DFT results

Q: What does MACE-MPA-0 (machine-learned potential) give for intermetallic Ti2FeZn3 (#166)?
A: The stiffness matrix element C44 is 68.61 GPa, the frequency of the highest optical mode at Γ in the computed cell is 315.6 cm-1, the ν_H is 0.297, the longitudinal wave velocity of the polycrystalline aggregate is 5.513 km/s, the shear sound speed (polycrystalline) is 2.963 km/s and the Debye temperature Θ_D from the average sound velocity is 403.3 K.

Task: estimate the r2SCAN meta-GGA result for Pb2SbI (R-3m).
Answer: stiffness matrix element C44 22.75 GPa, ν_H 0.271, longitudinal wave velocity of the polycrystalline aggregate 2.740 km/s, shear sound speed (polycrystalline) 1.536 km/s and Debye temperature Θ_D from the average sound velocity 153.4 K

Q: What does PET-MAD-S 1.6 (machine-learned potential) give for the yttrium scandium selenide YScSe (#129)?
A: The stiffness matrix element C44 is 46.67 GPa, the ν_H is 0.284, the longitudinal wave velocity of the polycrystalline aggregate is 4.667 km/s, the shear sound speed (polycrystalline) is 2.561 km/s and the Debye temperature Θ_D from the average sound velocity is 303.8 K.

Q: What does MACE-MPA-0 (machine-learned potential) give for intermetallic SrMg2Y (#123)?
A: The stiffness matrix element C44 is 24.56 GPa and the ν_H is 0.250.

Q: What does PET-MAD-S 1.6 (machine-learned potential) give for Y3LiCu2 (P4/mmm)?
A: The stiffness matrix element C44 is 29.00 GPa, the ν_H is 0.262, the longitudinal wave velocity of the polycrystalline aggregate is 4.105 km/s, the shear sound speed (polycrystalline) is 2.332 km/s and the Debye temperature Θ_D from the average sound velocity is 274.7 K.

Q: What does PET-OMat-S (machine-learned potential) give for the lanthanum titanium telluride La2TiTe (#166) (remark: not the ground state)?
A: The stiffness matrix element C44 is 16.96 GPa, the ν_H is 0.360, the longitudinal wave velocity of the polycrystalline aggregate is 3.147 km/s, the shear sound speed (polycrystalline) is 1.470 km/s and the Debye temperature Θ_D from the average sound velocity is 154.3 K.

Q: What does SevenNet-0 (machine-learned potential) give for intermetallic Nb2Pb (#139)?
A: The stiffness matrix element C44 is 48.62 GPa, the ν_H is 0.371, the longitudinal wave velocity of the polycrystalline aggregate is 4.053 km/s, the shear sound speed (polycrystalline) is 1.837 km/s and the Debye temperature Θ_D from the average sound velocity is 225.9 K.

Task: estimate the PET-OMat-S (machine-learned potential) result for the zirconium copper germanide ZrCuGe (#194).
Answer: stiffness matrix element C44 90.91 GPa, ν_H 0.267, longitudinal wave velocity of the polycrystalline aggregate 5.339 km/s, shear sound speed (polycrystalline) 3.009 km/s and Debye temperature Θ_D from the average sound velocity 390.0 K

Q: What does DFT-LDA give for IrPTe (P213)?
A: The stiffness matrix element C44 is 94.64 GPa, the ν_H is 0.251, the longitudinal wave velocity of the polycrystalline aggregate is 5.612 km/s, the shear sound speed (polycrystalline) is 3.234 km/s and the Debye temperature Θ_D from the average sound velocity is 407.4 K.

Q: What does DFT (PBEsol) give for AsNi2GaO6 (#146) (in the SbNi2GaO6 lattice)?
A: The stiffness matrix element C44 is 43.90 GPa, the largest atomic spin magnetic moment is 1.456 μB, the ν_H is 0.318, the longitudinal wave velocity of the polycrystalline aggregate is 6.028 km/s, the shear sound speed (polycrystalline) is 3.111 km/s and the Debye temperature Θ_D from the average sound velocity is 478.2 K.

Task: estimate the MACE-MPA-0 (machine-learned potential) result for intermetallic NbWMn4 (#164).
Answer: stiffness matrix element C44 67.20 GPa, ν_H 0.343, longitudinal wave velocity of the polycrystalline aggregate 5.361 km/s, shear sound speed (polycrystalline) 2.618 km/s and Debye temperature Θ_D from the average sound velocity 374.0 K

Q: What does PET-OMat-S (machine-learned potential) give for intermetallic Ir3Co2 (#139)?
A: The stiffness matrix element C44 is 202.3 GPa, the ν_H is 0.230, the longitudinal wave velocity of the polycrystalline aggregate is 5.142 km/s, the shear sound speed (polycrystalline) is 3.046 km/s and the Debye temperature Θ_D from the average sound velocity is 426.5 K.